Formula & Space group & Theory & Width of hyperbolic range [eV] & Mean interband ε2 from 800 to 2500 nm \\
\hline
Mg3AgIn4 & C2/m & r2SCAN & 0.00 & 65 \\
La2MgIr2Al & Ibam & r2SCAN & 0.00 & 39 \\
Au$_3$Sb$_2$ & R$\bar{3}$m & r2SCAN & 0.00 & 64 \\
Hf$_2$TiAl & Pmma & r2SCAN & 0.00 & 41 \\
La$_5$InAl$_5$ & P$\bar{6}$m2 & r2SCAN & 0.00 & 41 \\
La$_3$Cu$_2$In$_3$ & C2/m & r2SCAN & 0.00 & 37 \\
CaIn4Ga2 & P4/nbm & r2SCAN & 0.00 & 34 \\
Sc$_4$Ag$_3$Sn & P4/mmm & r2SCAN & 0.00 & 23 \\
YRu2AlC & Cmcm & r2SCAN & 0.00 & 34 \\
In8GaBi2 & Immm & r2SCAN & 0.00 & 92 \\
Mg$_3$PdPt$_2$ & P4/mmm & r2SCAN & 0.00 & 22 \\
HfPtCu & Cmcm & r2SCAN & 0.00 & 30 \\
Ni$_6$Zn$_5$Ge & Cmmm & r2SCAN & 0.00 & 18 \\
LaAuCd2 & Cmcm & r2SCAN & 0.00 & 32 \\
LaPd2Al8 & C2/m & r2SCAN & 0.00 & 45 \\
Zr$_3$IrCu$_2$ & Cmmm & r2SCAN & 0.00 & 46 \\
Y$_2$Ag$_3$Zn & Pmm2 & r2SCAN & 0.00 & 43 \\
SrGa2Al6 & P4/mmm & r2SCAN & 0.00 & 50 \\
MgPt$_7$Sb$_2$ & I4/mmm & r2SCAN & 0.00 & 36 \\
BaHg$_4$ & I4/mmm & r2SCAN & 0.00 & 33 \\
SrYPd$_2$In$_4$ & Amm2 & r2SCAN & 0.00 & 32 \\
In & P63/mmc & r2SCAN & 0.00 & 77 \\
Y2RuSi & P21/m & r2SCAN & 0.00 & 43 \\
Sr$_2$LaMg & P4mm & r2SCAN & 0.00 & 33 \\
Ba$_2$Pt$_6$InAl & R$\bar{3}$m & r2SCAN & 0.00 & 34 \\
Y$_6$S$_5$ & C2/m & r2SCAN & 0.00 & 41 \\
Ca$_6$Zn$_5$Sn & Immm & r2SCAN & 0.00 & 22 \\
Y4Cu3In & R-3m & r2SCAN & 0.00 & 27 \\
Sc4SnGeC2 & P-6m2 & r2SCAN & 0.44 & 9.3 \\
La$_2$Mg$_3$Al & R$\bar{3}$m & r2SCAN & 0.00 & 44 \\
BaZnAs$_2$ & I4/mmm & r²SCAN+rVV10 & 1.40 & 5.2 \\
Y$_6$As$_3$TeSe$_2$ & C2/m & r²SCAN+rVV10 & 0.00 & 4.0 \\